At the r²SCAN level, TaMnGe [Pnma] shows a unit cell volume (12 atoms) of 176.4 Å³ and a volume per atom of 14.70 Å³. According to r2SCAN+rVV10, C10H9BrO5 [P-1] has a unit cell volume of 480.5 Å³ and a number of atoms in the cell of 50. At the PBEsol level, Mo1 V2 [P63/mmc] shows a unit cell volume (12 atoms) of 166.8 Å³. According to r2SCANh, half-Heusler HfPdSn [F-43m] has a unit cell volume (Z = 4) of 251.4 Å³ and a volume per atom of 20.95 Å³.